## BaMgO2 (P4/nmm)
rigid-ion Morse (force field) results
conventional cell volume (Z = 2): 121.8 Å³

## HfZrGe2O8 (I-4m2)
SCAN results
conventional cell volume: 280.8 Å³
number of formula units Z: 2
volume per atom: 11.70 Å³

## ordered BeBr1.5I0.5 (Cm)
rev-vdW-DF2 results
conventional cell volume: 342.4 Å³
number of atoms in the cell: 12

## galena (lead sulphide) (Fm-3m)
MACE-MPA-0 (machine-learned potential) results
conventional cell volume (Z = 4): 218.1 Å³

## L12 yttrium trialuminide
r²SCAN results
conventional cell volume: 76.45 Å³
number of formula units Z: 1

## Pt7Ag (Fm-3m)
BEEF-vdW results
conventional cell volume (Z = 4): 515.6 Å³

## La3Au3SbP2H3 (R3)
HSEsol results
conventional cell volume (hexagonal axes): 655.6 Å³
number of atoms in the cell: 36

## ZrTiTe3 (P2_1/m)
PET-OMAD-S (machine-learned potential) results
conventional cell volume: 252.0 Å³
number of formula units Z: 2
volume per atom: 25.20 Å³

## cubic praseodymium dihydride
r2SCAN+D3 results
conventional cell volume (12 atoms): 169.4 Å³
volume per atom: 14.12 Å³

## Ti2CSb (R-3m)
PET-OMat-S (machine-learned potential) results
conventional cell volume (hexagonal axes, Z = 3): 184.3 Å³

## Cd2SO (P-4m2)
SevenNet-l3i5 (machine-learned potential) results
conventional cell volume (4 atoms): 84.72 Å³

## InSn2 (I4/mmm)
HSE06 results
remark: doubtful: it relaxed to a cell whose proportions differ from the given one's by over 8%
conventional cell volume: 162.8 Å³
number of atoms in the cell: 6

## AlHfVO6 (P2_1/c)
r²SCAN results
conventional cell volume: 351.7 Å³
number of formula units Z: 4
volume per atom: 9.770 Å³

## Zr2N2Te (P6_3/mmc)
revTPSS results
conventional cell volume: 166.4 Å³
number of atoms in the cell: 10
volume per atom: 16.64 Å³

## ordered InSb0.25As0.75 (I-42m)
r²SCAN results
conventional cell volume: 963.2 Å³
number of atoms in the cell: 32
volume per atom: 30.10 Å³

## AlRh (P3m1)
PBEsol results
conventional cell volume (4 atoms): 56.92 Å³

## BaMg (Pm-3m)
PBE results
conventional cell volume (Z = 1): 82.92 Å³

## copper (Cu) (I4/mmm)
PBEsol results
conventional cell volume: 22.90 Å³
number of atoms in the cell: 2

## A15 V3Pt (Pm-3n)
CHGNet 0.3.0 (machine-learned potential) results
conventional cell volume: 111.8 Å³
number of formula units Z: 2

## cubic barium titanium oxide
PBE results
conventional cell volume (Z = 1): 65.43 Å³

## Nb2Cu (P6_3/mmc)
LDA results
conventional cell volume (Z = 2): 92.64 Å³

## SnGe2S3 (P4/mmm)
LDA results
conventional cell volume: 247.3 Å³
number of formula units Z: 2

## TaWO5(ClO2) (P-1)
r2SCAN+rVV10 results
conventional cell volume (20 atoms): 278.0 Å³

## sodium hexafluorohafnate(IV) (Na2HfF6) (P-31m)
PET-MAD-S 1.6 (machine-learned potential) results
conventional cell volume (9 atoms): 122.8 Å³
volume per atom: 13.64 Å³